Simulation summary

At the DFT (r2SCAN) level, Y6MgIn3 (P21/m) shows a volume per atom of 28 Å³/atom.
At the DFT (PBEsol) level, CaPdPtGe2 (I-4m2) (remark: without LO-TO splitting) shows a highest phonon wavenumber at q = 0 (without LO–TO splitting) of 244 cm-1.
At the r2SCAN+rVV10 with HSE06 band edges level, a vacancy on the tellurium sublattice (V(Te)) in CdCu2S2SnTe2 (Fmm2) (in the growth that favours it most) (remark: further charges may be stable) shows an E_form at the VBM (q = 0) of 0.66 eV.
According to r2SCAN + spin-orbit coupling, Sb2Sn2Te5 (P-3m1) (remark: The undoped crystal's own electrons and holes change the coefficient by 10 μV/K or more up to 10¹⁸ per cm³ at 300 K, up to 10¹⁹ at 600 K and up to 10²⁰ at 900 K, and the second set's often at heavier doping and lower temperature too. Those values hang on the gap, and on giving electrons and holes the same relaxation time. r2SCAN usually makes a gap too narrow. HSE06 gives these bands a gap of 0.15 eV) has a σaa/τ at zero doping and T = 300 K of 0.30 ×10¹⁸ per Ω m s, a σaa/τ at zero doping and T = 600 K of 2.3 ×10¹⁸ per Ω m s, a σaa/τ at zero doping and T = 900 K of 6.0 ×10¹⁸ per Ω m s, a σcc/τ at zero doping and T = 300 K of 0.070 ×10¹⁸ per Ω m s, a σcc/τ at zero doping and T = 600 K of 0.94 ×10¹⁸ per Ω m s and a σcc/τ at zero doping and T = 900 K of 2.9 ×10¹⁸ per Ω m s.
According to hybrid DFT (HSE06), AlAs2LiRb2 (Ibam) has a theoretical lowest direct bandgap of 2.29 eV and a theoretical band gap including spin-orbit coupling of 2.13 eV.
At the DFT (r2SCAN) level, Mg3Ag7Ga2 (I4/mmm) shows a volume per atom of 17 Å³/atom.
At the r2SCAN+rVV10 level, (C2H10N2)Br2 (C2/m) shows a K0 of 19 GPa.
According to r2SCAN+rVV10, Br4CsRbZn (P2_1/m) has an energy above the convex hull of 0.0 meV atom⁻¹, an E_coh of 2.98 eV per atom and a density of 4.08 g/cm3.
At the r2SCAN+rVV10 level, CH3KO4S (P2_1/c) (remark: without LO-TO splitting) shows a highest phonon wavenumber at q = 0 (without LO–TO splitting) of 3159 cm-1.
At the DFT (PBEsol) level, HfO6RuSr2 (C2/m) (at 10 GPa) shows a magnetization M of 0.2 μB per atom.
At the DFT (r2SCAN) level, LiO2Y (P6_3/mmc) shows an average electron effective mass of 0.53 m0.
According to r2SCAN+rVV10 with HSE06 band edges, a rubidium interstitial (Rb(i)) in P4Pr3Rb3S16 (P-1) (remark: further charges may be stable) has a number of unpaired electrons in the +1 charge state of 0.00 and a number of unpaired electrons in the 0 charge state of 1.